| formula | space group | case | theory | tensile surface stress averaged over directions [N/m] |
|---|---|---|---|---|
| Sr6Zn2N | P21/c, monoclinic | (010) surface, top layer Sr, then Sr | DFT (r2SCAN) | 0.3 |
| NbRhSb | F-43m, cubic | (100) surface, top layer half a plane of Rh, then NbSb | DFT (r2SCAN) | 1.3 |
| K2VO2F3 | Pnma | (001) surface, ending in K over F | DFT (r2SCAN) | 0.0 |
| In3SbTe2 | Immm | (001) surface, ending in Te over In | r2SCAN+rVV10 | 0.7 |
| Ba4O3 | P-43m, cubic | (100) surface, top layer half a plane of O, then 2 Ba | r2SCAN+rVV10 | -0.4 |
| Sc5NiCu4 | P4/mmm, tetragonal | (110) surface, top layer Sc5NiCu4, then Sc5NiCu4 | DFT (r2SCAN) | 1.4 |
| hexagonal InN | - | (10-10) surface, top layer InN, then InN | DFT (r2SCAN) | -1.2 |
| Nb5Mn3 | P4/mmm, tetragonal | (100) surface, top layer half a plane of Nb2Mn2, then Nb3Mn | DFT (r2SCAN) | 2.6 |
| Rb2Li2GeO4 | P-1, triclinic | (010) surface, top layer O, then Rb | DFT (r2SCAN) | 0.1 |
| Co2ZnGa | I4/mmm, tetragonal | (112) surface, top layer Co2ZnGa, then Co2ZnGa | DFT (r2SCAN) | 2.1 |
| NbTe4 | P4/mcc, tetragonal | (100) surface, top layer Te, then Te and Nb | r2SCAN+rVV10 | 0.7 |
| Hf2In | I4/mmm, tetragonal | (103) surface, top layer Hf2In, then Hf2In | DFT (r2SCAN) | 1.6 |
| ScZrIn | P63/mmc | (0001) surface, ending in half a plane of Zr over ScIn | DFT (r2SCAN) | 0.2 |
| anti-post-perovskite V3PN | - | (100) surface, top layer V3PN, then V3PN | DFT (r2SCAN) | 0.0 |
| CaIn5O8 | F-43m, cubic | (100) surface, top layer half a plane of In, then 2 O | DFT (r2SCAN) | 0.9 |
| C15 GdFe2 | Fd-3m | (111) surface, ending in half a plane of Fe over Gd | DFT (r2SCAN) | 2.6 |
| Ga4BiAs3 | Amm2, orthorhombic | (010) surface, top layer half a plane of As, then Ga | r2SCAN+rVV10 | 0.8 |
| L21 Cu2MnIn | - | (111) surface, top layer half a plane of In, then Cu | DFT (r2SCAN) | 2.4 |
| FeSiB | C2/m, monoclinic | (010) surface, top layer FeSiB, then FeSiB | DFT (r2SCAN) | -0.5 |
| SrSbSe2F | P4/nmm | (111) surface, ending in half a plane of F over SbSe | r2SCAN+rVV10 | -0.5 |
| TiMoCu | P4/nmm | (100) surface, ending in half a plane of TiMoCu over TiMoCu | DFT (r2SCAN) | 2.4 |
| SrMg3Si3 | Cmcm | (100) surface, ending in SrMg3Si3 over SrMg3Si3 | DFT (r2SCAN) | 0.5 |
| K6CoSe4 | P63mc | (11-20) surface, ending in K over KSe | r2SCAN+rVV10 | 0.0 |
| La6SiSe3S2 | C2/m | (100) surface, ending in La2SeS over La2SiSe | r2SCAN+rVV10 | 1.2 |
| LaMoAsO | P4/nmm, tetragonal | (102) surface, top layer MoO, then As | DFT (r2SCAN) | -0.1 |
| BaZnPF | P4/nmm, tetragonal | (101) surface, top layer P, then ZnF | DFT (r2SCAN) | 0.7 |
| half-Heusler YNiBi | - | (110) surface, top layer YNiBi, then YNiBi | DFT (r2SCAN) | 1.1 |
| Hf2PtAl3 | R-3m | (01-12) surface, ending in half a plane of Al over Hf | DFT (r2SCAN) | 2.4 |
| Cd2OSe | I-42d, tetragonal | (110) surface, top layer Cd, then OSe | DFT (r2SCAN) | -0.1 |
| Cu4TiTe4 | I-42m | (101) surface, ending in half a plane of Cu over Te | DFT (r2SCAN) | -0.4 |
| CsCl-type BaS | - | (211) surface, top layer BaS, then BaS | r2SCAN+rVV10 | 0.6 |
| ordered W0.25Mo0.75 | P4/mmm, tetragonal | (110) surface, top layer WMo3, then WMo3 | DFT (r2SCAN) | 3.5 |